CsCoC$_{4}$O$_{4}$ in I$\bar{4}$ was studied in r²SCAN, where its number of 2p electrons per oxygen atom in filled states equals 4.5 and its DOS-weighted average of E − E$_{VBM}$ over occupied O 2p states equals -6.19 eV.